Calculated properties

[r²SCAN+rVV10] Tl2Ag2ThTe4 (C2/m): convex hull distance ΔE_hull = 12 meV per atom, cohesive energy Ec = 3.72 eV per atom, ρ_calc = 8.01 g/cm³, energy of formation including the spin-orbit interaction = -0.639 eV per atom
[r2SCAN] YBi2ScO6 (R3): convex hull distance ΔE_hull = 65 meV per atom, cohesive energy Ec = 5.50 eV per atom, ρ_calc = 7.24 g/cm³, energy of formation including the spin-orbit interaction = -2.435 eV per atom
[r²SCAN+rVV10] K2Sb2TeS3 (P1): convex hull distance ΔE_hull = 29 meV per atom, cohesive energy Ec = 3.17 eV per atom, ρ_calc = 3.58 g/cm³, energy of formation including the spin-orbit interaction = -0.770 eV per atom
[r²SCAN+rVV10] Tl5SbS4Cl2 (Amm2): convex hull distance ΔE_hull = 43 meV per atom, cohesive energy Ec = 3.08 eV per atom, ρ_calc = 6.16 g/cm³, energy of formation including the spin-orbit interaction = -0.552 eV per atom
[r²SCAN+U] Pr2ZnMnO6 (C2/m) (remark: 4f levels left out): convex hull distance ΔE_hull = 0.0 meV per atom, ρ_calc = 7.10 g/cm³, total magnetic moment without the 4f contribution = 0.00 μB per formula unit
[r2SCAN] Rb3CdPu2O9 (Cm): convex hull distance ΔE_hull = 44 meV per atom, cohesive energy Ec = 4.59 eV per atom, ρ_calc = 7.05 g/cm³, energy of formation including the spin-orbit interaction = -2.306 eV per atom
[r2SCAN] SrCaMgSi2O7 (P2_1): convex hull distance ΔE_hull = 11 meV per atom, cohesive energy Ec = 6.13 eV per atom, ρ_calc = 3.34 g/cm³
[r2SCAN] Na4U3TiN8 (C2): convex hull distance ΔE_hull = 32 meV per atom, cohesive energy Ec = 5.19 eV per atom, ρ_calc = 7.14 g/cm³, energy of formation including the spin-orbit interaction = -1.249 eV per atom
[r²SCAN+U] CsMn2PuCl8 (R-3): convex hull distance ΔE_hull = 74 meV per atom, ρ_calc = 3.52 g/cm³
[r2SCAN] BaPbBe2F8 (C2/m): convex hull distance ΔE_hull = 59 meV per atom, cohesive energy Ec = 5.07 eV per atom, ρ_calc = 4.80 g/cm³, energy of formation including the spin-orbit interaction = -3.411 eV per atom
[r²SCAN+U] FePaMoO6 (P-31c): convex hull distance ΔE_hull = 201 meV per atom, ρ_calc = 7.24 g/cm³, energy of formation including the spin-orbit interaction = -2.506 eV per atom
[r²SCAN+U] InTi2(PO4)3 (R-3c): convex hull distance ΔE_hull = 14 meV per atom, ρ_calc = 3.46 g/cm³
[r²SCAN+U] AgCrMo2O8 (P-3m1): convex hull distance ΔE_hull = 27 meV per atom, ρ_calc = 4.54 g/cm³
[r2SCAN] K3Na2PuO6 (C2/m): convex hull distance ΔE_hull = 8 meV per atom, cohesive energy Ec = 4.21 eV per atom, ρ_calc = 4.54 g/cm³, energy of formation including the spin-orbit interaction = -2.181 eV per atom
[r²SCAN+rVV10] Sr2OI2 (Ibam): convex hull distance ΔE_hull = 0.0 meV per atom, cohesive energy Ec = 4.35 eV per atom, ρ_calc = 4.73 g/cm³, energy of formation including the spin-orbit interaction = -2.415 eV per atom
[r²SCAN+rVV10] SrAl2Cl8 (I41/acd): convex hull distance ΔE_hull = 11 meV per atom, cohesive energy Ec = 3.96 eV per atom, ρ_calc = 2.18 g/cm³
[r2SCAN] Na3Ho3TeS8 (R-3m) (remark: 4f levels left out): convex hull distance ΔE_hull = 18 meV per atom, ρ_calc = 4.42 g/cm³, energy of formation including the spin-orbit interaction = -1.697 eV per atom
[r²SCAN+rVV10] GaSBr7 (Pc): convex hull distance ΔE_hull = 0.0 meV per atom, cohesive energy Ec = 2.28 eV per atom, ρ_calc = 3.76 g/cm³
[r²SCAN+rVV10] Ca3GdSb3 (Cc): convex hull distance ΔE_hull = 0.0 meV per atom, cohesive energy Ec = 4.04 eV per atom, ρ_calc = 5.15 g/cm³, energy of formation including the spin-orbit interaction = -1.282 eV per atom
[r²SCAN+rVV10] C12H13NOS (P2_1): convex hull distance ΔE_hull = 144 meV per atom, cohesive energy Ec = 4.90 eV per atom, ρ_calc = 1.39 g/cm³
[r2SCAN] NbVO5 (P2_1/c): convex hull distance ΔE_hull = 0.0 meV per atom, cohesive energy Ec = 6.33 eV per atom, ρ_calc = 3.26 g/cm³
[r²SCAN+rVV10] BiCdO2F (P2_1/m): convex hull distance ΔE_hull = 46 meV per atom, cohesive energy Ec = 3.78 eV per atom, ρ_calc = 7.80 g/cm³, energy of formation including the spin-orbit interaction = -1.606 eV per atom
[r2SCAN] KNpF8 (P4/nmm): convex hull distance ΔE_hull = 5 meV per atom, cohesive energy Ec = 4.16 eV per atom, ρ_calc = 4.86 g/cm³, energy of formation including the spin-orbit interaction = -2.971 eV per atom
[r²SCAN+rVV10] KTl2CdBr5 (Cmc2_1): convex hull distance ΔE_hull = 78 meV per atom, cohesive energy Ec = 2.75 eV per atom, ρ_calc = 5.21 g/cm³, energy of formation including the spin-orbit interaction = -1.110 eV per atom